La<sub>3</sub>Pd<sub>4</sub>Sb<sub>4</sub> (Immm) by DFT-r2SCAN → orbital-resolved DOS at E<sub>F</sub> for La 5d (eV⁻¹ per La atom) 0.57, orbital-resolved DOS at E<sub>F</sub> for La 4f (eV⁻¹ per La atom) 0.063, orbital-resolved DOS at E<sub>F</sub> for Pd 4d (eV⁻¹ per Pd atom) 0.21, orbital-resolved DOS at E<sub>F</sub> for Sb 5s (eV⁻¹ per Sb atom) 0.013, orbital-resolved DOS at E<sub>F</sub> for Sb 5p (eV⁻¹ per Sb atom) 0.24
Y<sub>2</sub>ZnAl<sub>3</sub> (P6<sub>3</sub>/mmc) by DFT-r2SCAN → real permittivity ε′ at 633 nm 0.76, imaginary relative permittivity (2nk) at 633 nm 22